Calculated properties

## CaBiO2Cl (P21/m)
r²SCAN+rVV10 results
total magnetic moment: 0.00 μB per formula unit

## Ba2SrMn2O8 (No. 166)
MS0 results
remark: another spin order may be lower
total magnetic moment: 4.00 μB per formula unit

## LuMoO4 (No. 2)
r²SCAN results
total magnetic moment: 0.00 μB per formula unit

## Cr4O(PO4)2 (P21/c)
r²SCAN+U results
total magnetic moment: 0.00 μB per formula unit

## Mo3S4 (No. 148)
r²SCAN results
total magnetic moment: 0.00 μB per formula unit

## ScRhSi (No. 189)
r²SCAN results
total magnetic moment: 0.00 μB per formula unit

## Sc2FeBiO6 (No. 146)
GGA-PBEsol results
remark: other calculations of this phase find no net moment
total magnetic moment: 5.0 μB per formula unit

## fluorite calcium fluoride
r²SCAN+rVV10 results
total magnetic moment: 0.00 μB per formula unit